Calculated properties

compound; method; remark; result
Ag₃In deposited on AlGaN₂ (0001); r2SCAN with HSE06 band edges; this method failed its lab check; "electron barrier 1.80 eV; hole barrier 2.38 eV"
BePd deposited on aluminum nitride (0001); r2SCAN with HSE06 band edges; this method failed its lab check; "electron barrier 3.10 eV; hole barrier 2.51 eV"
dimolybdenum carbide (111)/YCuS₂ (100); r2SCAN+rVV10 with HSE06 band edges; this method failed a lab check: a barrier's change between two metals on one substrate; "electron barrier 0.79 eV; hole barrier 1.86 eV"
dicobalt silicide (101)/zinc silicate (213̄1); r2SCAN+rVV10 with HSE06 band edges; this method failed a lab check: a barrier's change between two metals on one substrate; "electron barrier 1.36 eV; hole barrier 3.49 eV"
Fm-3m Au(111) on Cmce BaB2Se6(001); r2SCAN+rVV10 with HSE06 band edges; this method failed a lab check: a barrier's change between two metals on one substrate; "electron barrier 1.20 eV; hole barrier 1.39 eV"
niobium diboride deposited on AlGaAs₂ (001); r2SCAN with HSE06 band edges; "this method failed a lab check: a barrier's change between two contacts on one III–V crystal; this method failed a lab check: a barrier's change between two nitrides or other such compounds on Si or Ge"; "electron barrier 0.78 eV; hole barrier 0.96 eV"
tin (100)/CdZnTe₂ (100) [zincblende (110)]; r2SCAN+rVV10 with HSE06 band edges; this method failed a lab check: a barrier's change between two metals on one substrate; "electron barrier 0.861 eV; hole barrier 0.669 eV"
gallium nitride–a-Hf₀.₇Pr₀.₃O₁.₃₅N₀.₃₄ interface; r2SCAN with hybrid band edges; "a learned potential made the glass; this method failed a lab check: barrier for electrons; 4f levels left out"; electron barrier 1.38 eV